Calculations on Ca2LaCu2Zn2Si4 (#71) with DFT (r2SCAN) yield an abs(CQ) for La of 27.6 MHz, a highest NQR transition frequency for La of 5.67 MHz, a Cu-site Vzz of 7.44 ×10²¹ V/m², a Cu quadrupolar asymmetry parameter ηQ of 0.07, an abs(CQ) for Cu of 39.6 MHz and a highest NQR transition frequency for Cu of 19.8 MHz.
Calculations on Mg3GaAl (Immm) with DFT (r2SCAN) yield an abs(CQ) for Al of 3.71 MHz and a highest NQR transition frequency for Al of 1.09 MHz.
With DFT (r2SCAN), we obtain for Mg2HgZnS4 (#121) an abs(CQ) for Zn of 2.27 MHz, a highest NQR transition frequency for Zn of 0.682 MHz, a S-site Vzz of 5.53 ×10²¹ V/m², a S quadrupolar asymmetry parameter ηQ of 0.76, an abs(CQ) for S of 9.28 MHz and a highest NQR transition frequency for S of 5.07 MHz.
Calculations on CuVO3F (#2) with r2SCAN+U yield an abs(CQ) for V of 5.66 MHz, a highest NQR transition frequency for V of 1.20 MHz, a F-site Vzz of 8.65 ×10²¹ V/m² and a F quadrupolar asymmetry parameter ηQ of 0.97.
With r2SCAN+rVV10, we obtain for YPoBr (#59) an abs(CQ) for Br of 76.6 MHz and a highest NQR transition frequency for Br of 39.4 MHz.
Calculations on MoNi6Al (#123) with DFT (r2SCAN) yield an abs(CQ) for Al of 0.160 MHz and a highest NQR transition frequency for Al of 0.048 MHz.
With DFT (r2SCAN), we obtain for TaNbNi2B2 (#38) an abs(CQ) for Nb of 19.3 MHz and a highest NQR transition frequency for Nb of 3.22 MHz.
Calculations on K2InGaO4 (#82) with DFT (r2SCAN) yield an abs(CQ) for Ga of 17.1 MHz, a highest NQR transition frequency for Ga of 8.57 MHz, an O-site Vzz of 7.37 ×10²¹ V/m², an O quadrupolar asymmetry parameter ηQ of 0.41, an abs(CQ) for O of 4.56 MHz and a highest NQR transition frequency for O of 1.33 MHz.
With DFT (r2SCAN), we obtain for Sr2CuAu3Al4 (#115) an abs(CQ) for Cu of 5.94 MHz and a highest NQR transition frequency for Cu of 2.97 MHz.
With r2SCAN+rVV10, we obtain for Sr2LaAl2Sb4 (#12) an abs(CQ) for La of 33.3 MHz, a highest NQR transition frequency for La of 7.09 MHz, an Al-site Vzz of -1.34 ×10²¹ V/m², an Al quadrupolar asymmetry parameter ηQ of 0.19, an abs(CQ) for Al of 4.75 MHz and a highest NQR transition frequency for Al of 1.42 MHz.
With DFT (r2SCAN), we obtain for LaMgCu2Zn2 (#164) an abs(CQ) for Mg of 2.56 MHz, a highest NQR transition frequency for Mg of 0.769 MHz, a Cu-site Vzz of 3.01 ×10²¹ V/m², a Cu quadrupolar asymmetry parameter ηQ of 0.00, an abs(CQ) for Cu of 16.0 MHz and a highest NQR transition frequency for Cu of 8.02 MHz.
Calculations on La4GeAsN (#63) with r2SCAN+rVV10 yield an abs(CQ) for As of 44.4 MHz, a highest NQR transition frequency for As of 23.3 MHz, a N-site Vzz of 3.76 ×10²¹ V/m², a N quadrupolar asymmetry parameter ηQ of 0.02, an abs(CQ) for N of 1.86 MHz and a highest NQR transition frequency for N of 1.40 MHz.